Computed values

When Zn2AuO3 (P2/m) is calculated with DFT (r2SCAN), the net moment is 0.00 μB/formula unit.
We ran r2SCAN+rVV10 on Sr2BeP2 (P21/c) and found that its total spin moment is 0.00 μB per formula unit.
We ran r2SCAN+rVV10 on Pb3As2 (R-3m) and found that its magnetic moment is 0.00 μB/formula unit.
When Zr2O(AsO4)2 (Cmce) is calculated with r2SCAN0, the total magnetic moment is 0.00 μB/formula unit.
When La2BiN (P4/nmm) is calculated with r2SCAN+rVV10, the magnetic moment per formula unit is 0.00 μB.
When Y5Mn4Rh11B4 (P4/mmm) is calculated with DFT-PBE (remark: another spin order may be lower), the net magnetic moment is 11.02 μB per formula unit.
We ran DFT (r2SCAN) on Ca3Ru (R-3c) and found that its total magnetic moment is 0.38 μB per formula unit.
We ran r2SCAN+rVV10 on MnSe (P63/mmc) and found that its net moment is 0.00 μB/formula unit.